According to rVV10, C<sub>56</sub>H<sub>62</sub>Sn<sub>2</sub> (space group P-1) has a unit cell volume (Z = 1) of 1118 Å³.
At the rev-vdW-DF2 level, SrCaSbBr (space group R3m) shows a unit cell volume (hexagonal axes) of 403.1 Å³, a number of formula units Z of 3 and a volume per atom of 33.59 Å³.
According to r²SCAN, the nickel tin arsenide Ni<sub>5</sub>SnAs<sub>2</sub> (space group I4/mmm) has a unit cell volume of 211.2 Å³, a number of formula units Z of 2 and a volume per atom of 13.20 Å³.
According to r²SCAN, Ta<sub>3</sub>Ni<sub>3</sub>B<sub>2</sub>P (space group P-62m) has a unit cell volume (Z = 1) of 104.0 Å³.
At the vdW-DF level, the tin lead hafnium oxide SnPbHf<sub>2</sub>O<sub>6</sub> (space group Amm2) shows a unit cell volume (20 atoms) of 300.5 Å³.
At the HSE06 level, RuCoMn2Y2Ge4 (space group C222) shows a unit cell volume (20 atoms) of 353.3 Å³.
According to r²SCAN, the strontium bismuth selenide Sr<sub>2</sub>Bi<sub>2</sub>Se<sub>5</sub> (space group P-3m1) has a unit cell volume of 275.0 Å³ and a number of atoms in the cell of 9.
According to HSEsol, Cu<sub>24</sub>P<sub>7</sub>NSe<sub>16</sub>S<sub>16</sub> (space group Cm) has a unit cell volume of 2321 Å³ and a number of formula units Z of 2.
At the r²SCAN level, Co4Al5Si (space group C2/m) shows a unit cell volume of 260.0 Å³ and a number of formula units Z of 2.
At the WC level, VO (vanadium monoxide) (space group Pm-3m) shows a unit cell volume of 58.44 Å³ and a number of atoms in the cell of 6.
According to LAK, the strontium beryllium nitride SrBe<sub>2</sub>N<sub>2</sub> (space group I4/mcm) has a unit cell volume of 241.1 Å³, a number of atoms in the cell of 20 and a volume per atom of 12.05 Å³.
At the PBE level, the potassium tantalum niobium oxide K<sub>3</sub>Ta<sub>2</sub>NbO<sub>9</sub> (space group P-3m1) shows a unit cell volume (Z = 1) of 196.0 Å³ and a volume per atom of 13.07 Å³.
At the r²SCAN level, CaAl<sub>2</sub>S<sub>4</sub> (calcium thioaluminate) (space group Cccm) shows a unit cell volume (28 atoms) of 616.6 Å³ and a volume per atom of 22.02 Å³.
At the r²SCAN level, zeta-phase Ta<sub>4</sub>C<sub>3</sub> shows a unit cell volume (hexagonal axes) of 257.8 Å³ and a number of atoms in the cell of 21.
According to r²SCAN, the cesium indium selenide CsInSe (space group C2/m) has a unit cell volume of 500.8 Å³ and a number of formula units Z of 4.
According to r2SCAN+D4, NaSb (space group P21/c) has a unit cell volume of 470.2 Å³ and a number of atoms in the cell of 16.